DFT results

According to r2SCAN with HSE06 band edges, an As_Sb center in cubic PtTbSb (F-43m, no. 216) (in the growth that favours it most) has a formation energy with Fermi level at valence band top (charge 0) of 0.43 eV.
At the r2SCAN+rVV10 level, HfSiO4(101) (I41/amd) grown on K2O(110) (Fm-3m) shows a work of separation of 2.58 J/m², a shortest distance across of 1.94 Å and an interface dipole of 2.74 eV.